MACE-MPA-0 (machine-learned potential) run on trigonal magnesium cadmium oxide MgCd3O4 [P3m1] finished: volume of the conventional unit cell = 253.6 Å³, number of formula units Z = 2
r²SCAN run on CaC [Immm] finished: unit cell volume = 139.2 Å³, number of formula units Z = 4
r²SCAN run on Cr3NiAs4 [P-3m1] finished: unit-cell volume = 131.3 Å³, number of atoms in the cell = 8
GGA-PBEsol run on tetragonal cerium platinum beryllium nitride CePt2Be2N [I4/mmm] finished: unit cell volume (Z = 2) = 163.9 Å³, volume per atom = 13.66 Å³
HSE run on trigonal calcium ruthenium oxide CaRu2O6 [P-31m] finished: unit-cell volume = 112.5 Å³, number of atoms in the cell = 9
GGA-PBEsol run on tetragonal lithium tantalum niobium oxide Li2TaNbO6 [P4/m] finished: cell volume = 112.7 Å³, number of formula units Z = 1
r²SCAN run on tetragonal magnesium ruthenium silicide MgRuSi [I4mm] finished: volume of the unit cell (Z = 2) = 87.30 Å³
SevenNet-l3i5 (machine-learned potential) run on tetragonal RuCuAl4 intermetallic [I422] finished: cell volume (12 atoms) = 187.1 Å³, volume per atom = 15.59 Å³
r²SCAN run on monoclinic barium strontium lutetium selenide BaSrLu2Se6 [Cm] finished: unit-cell volume (20 atoms) = 628.7 Å³
r²SCAN+rVV10 run on 1T'-TaTe2 [C2/m] finished: cell volume V = 480.6 Å³, number of formula units Z = 6
r²SCAN+rVV10 run on trigonal thallium tin fluoride Tl2SnF6 [P-3m1] finished: unit cell volume (9 atoms) = 146.4 Å³
PET-OMat-S (machine-learned potential) run on orthorhombic SnPb3STe3 [Pmm2] finished: conventional cell volume (Z = 1) = 267.6 Å³, volume per atom = 33.45 Å³
MACE-MPA-0+D3(BJ) (machine-learned potential) run on Sr2CaS3 [P-3m1] finished: volume of the conventional unit cell (Z = 1) = 152.1 Å³
GGA-PBEsol run on rhombohedral copper scandium aluminum oxide Cu2ScAlO4 [R-3m] finished: unit cell volume (hexagonal axes, 48 atoms) = 541.2 Å³
PET-OMat-S (machine-learned potential) run on hexagonal Ge3Si3N8 [P-6] finished: cell volume (14 atoms) = 162.5 Å³
GGA-PBEsol run on rhombohedral lutetium ruthenium cadmium hydride LuRuCdH6 [R3m] finished: unit-cell volume (hexagonal axes, Z = 3) = 236.2 Å³